DFT results

DFT-PBEsol gives Sb2Te2O7 (space group No. 12) a volume of 15.8 A^3/atom. r2SCAN+rVV10 gives the palladium sulfide PdS2 (space group No. 12) (temperature: 600 K) an ω at 50% κph accumulation (100 nm grains) of 80 cm⁻¹ and an ω at 90% κph accumulation (100 nm grains) of 153 cm⁻¹. r2SCAN+rVV10 with HSE06 band edges gives F-43m SiGe(110) on Pcca BiGaO3(001) a valence band offset ΔEv (positive if lower in BiGaO3) of 2.08 eV. r2SCAN + spin-orbit coupling gives holes in InGeO3 (space group No. 162) a max. power factor/τ (T = 300 K) of 13 ×10¹⁰ W/(m K² s), a max. power factor/τ (T = 600 K) of 39 ×10¹⁰ W/(m K² s) and a max. power factor/τ (T = 900 K) of 59 ×10¹⁰ W/(m K² s). DFT-HSE06 gives pyrite-type SiP2 an E_form of -0.15 eV atom⁻¹. revTPSS predicts that C40 TaSi2 has a lattice constant a of 4.749 Å and a c-axis lattice parameter of 6.556 Å. In experiments on TaSi2 (P6422), a = 4.749, c = 6.609 Å (hexagonal, reaction layer in SiC/Ta/SiC diffusion-bonded joint, X-ray diffraction). DFT-r2SCAN gives Hf3Zr3IrBi2 intermetallic (space group No. 189) an interband imaginary permittivity ε″ at 0.5 eV of 48, an interband imaginary permittivity ε″ at 0.75 eV of 35, an interband imaginary permittivity ε″ at 1 eV of 29, an interband imaginary permittivity ε″ at 1.25 eV of 26, an interband imaginary permittivity ε″ at 1.5 eV of 27 and an interband imaginary permittivity ε″ at 2 eV of 23. DFT-r2SCAN gives V3CP (space group No. 63) an ωp of 3.7 eV, a Fermi velocity vF (rms) of 0.27 ×10⁶ m/s, an ω_log of 28 meV, a ħω̄_2 of 36 meV, a product λ⟨ω²⟩ of electron-phonon coupling strength and mean-square phonon energy of 850 meV² and an energy below which phonons contribute 50% of the EPC constant λ of 28 meV. Eliashberg theory (on r2SCAN's linear response, with PBEsol's spin-orbit correction) predicts that the lanthanum mercury oxide La3HgO (space group No. 74) has a Sommerfeld constant from r2SCAN with any spin-orbit coupling correction included of 8.56 mJ/(mol K²), a Tc (anisotropic Eliashberg, r2SCAN, any SOC correction included) of 0.5 K, an EPC constant λ of 0.47, an isotropic Eliashberg Tc of 0.5 K, a r2SCAN London penetration depth λL in the clean limit, including any SOC correction of 88 nm and a coherence length ξ of the defect-free superconductor from r2SCAN, with any correction for spin-orbit interaction of 789 nm. DFT-PBEsol gives ordered W0.5Mo2.5Al (space group No. 115) an E_form of -0.22 eV atom⁻¹. DFT-HSE06 gives F on O's site next to Hf on Ge's site in α-quartz GeO2 (space group P3121) an Eb for (F_O–Hf_Ge) (q = +1) from F_O (q = +1) + Hf_Ge (q = 0) (energy released on pairing) of 0.49 eV. DFT-r2SCAN predicts that the lead cadmium sulfide Pb2CdS3 (space group No. 71) has an E_form of -0.69 eV atom⁻¹. DFT-r2SCAN gives La3Au4In7 intermetallic (space group No. 12) a shortest Au–In bond length of 2.73 Å, a shortest La–Au bond length of 3.35 Å and a shortest La–In bond length of 3.35 Å. r2SCAN + spin-orbit coupling predicts that holes in potassium scandium sulfide KScS2 (space group No. 166) has a thermoelectric power at 600 K and a carrier density of 1e+18 cm⁻³ of 639 uV/K, a thermoelectric power at 600 K and a carrier density of 1e+19 cm⁻³ of 442 uV/K, a thermoelectric power at 600 K and a carrier density of 1e+20 cm⁻³ of 252 uV/K and a thermoelectric power at 600 K and a carrier density of 1e+21 cm⁻³ of 83 uV/K. r2SCAN+U predicts that the sodium neptunium tungsten oxide NaNpW2O8 (space group No. 82) has a magnetization of 0.29 T. the study of adsorption in HSE06 (starting from r2SCAN's structures) gives the (31-2) face of titanium niobium carbide TiNb4C4 (space group No. 12) a HSE06 adsorption energy of H of -0.874 eV. DFT-r2SCAN gives the zirconium zinc silicide Zr4ZnSi (space group No. 124) a volume of 19.8 A^3/atom. DFT-r2SCAN predicts that Co5Pt (space group Cmmm) has an interband imaginary permittivity ε″ at 3 eV of 15 and an interband imaginary permittivity ε″ at 5 eV of 5.4. r2SCAN+rVV10 with HSE06 band edges predicts that a vacant magnesium site in ordered Mg0.25Cd0.75S (space group No. 215) (at the allowed chemical potentials that minimize its formation energy) (remark: further charges may be stable) has a formation energy (EF = Eg/2) of 2.17 eV. PET-OMat-S+D3(BJ) (machine-learned potential) gives the lutetium tantalum oxide LuTaO4 (space group No. 12) a bulk modulus of 162 GPa. r2SCAN+rVV10 gives C7H11Cl4N2Sb (space group C2/c) an average electron effective mass of 6.90 m0. DFT-r2SCAN predicts that the lanthanum bismuth oxide La2BiO5 (space group No. 14) has an electric field gradient (EFG) Vzz at bismuth nuclei of -19.3 ×10²¹ V/m², a quadrupole asymmetry parameter for bismuth of 0.60, an unsigned quadrupole coupling constant (QCC) of Bi of 197 MHz and a highest-frequency Bi NQR line of 31.9 MHz. DFT-r2SCAN predicts that Y2AgAu6 intermetallic (space group No. 12) has an electric field gradient (EFG) Vzz at yttrium nuclei of -1.56 ×10²¹ V/m², a quadrupole asymmetry parameter for yttrium of 0.68 and an electric field gradient (EFG) Vzz at silver nuclei of 2.46 ×10²¹ V/m². DFT-r2SCAN gives the (001) face of lanthanum silicide LaSi5 (space group No. 12) (La-terminated, with Si beneath and, on the other side, Si-terminated, with Si and Si beneath) an average surface energy of 0.94 J m⁻² and an average isotropic surface stress (positive = tensile) of 0.3 N/m. DFT-r2SCAN gives NiPtCu intermetallic (space group No. 44) a mean Bader atomic volume of nickel of 10.6 Å^3, a mean Bader atomic volume of platinum of 17.0 Å^3 and a mean Bader atomic volume of copper of 10.5 Å^3. DFT-r2SCAN predicts that arsenopyrite-type FeAsTe has an E_form of -0.12 eV atom⁻¹. DFT-r2SCAN gives BaCu(SeO4)2 (space group No. 2) an E above hull of 39 meV/atom, a cohesive energy of 4.05 eV atom⁻¹ and a D_calc of 4.88 g/cm^3. the study of doping limits (r2SCAN, against HSE06's band edges) gives TlZnPO4 (space group P21) an n-type doping limit below the CBM of 1.31 eV. r2SCAN + spin-orbit coupling gives holes in Sb2Te2S (space group R-3m) (remark: The undoped crystal's own electrons and holes change the coefficient by 10 μV/K or more up to 10¹⁸ per cm³ at 300 K, up to 10¹⁹ at 600 K and up to 10¹⁹ at 900 K, and the second set's often at heavier doping and lower temperature too. Those values hang on the gap, and on giving electrons and holes the same relaxation time. r2SCAN usually makes a gap too narrow. HSE06 gives these bands a gap of 0.15 eV) a maximum S²σ/τ at 300 K for abs(S) ≥ 100 μV/K of 18 ×10¹⁰ W/(m K² s). r2SCAN+rVV10 gives C11H19Cl2FeN2PS (space group No. 2) a spacing between the uppermost valence band and the next one of like spin of 0.00 eV and a depth of the opposite-spin valence-band top below the VBM of 1.42 eV. DFT-r2SCAN predicts that the lithium strontium iron nitride Li3SrFeN3 (space group No. 148) has a calculated electronic band gap of 0.00 eV. DFT-r2SCAN gives the strontium thorium hydride SrTh2H6 (space group No. 71) a net magnetization of 0.00 μB/atom.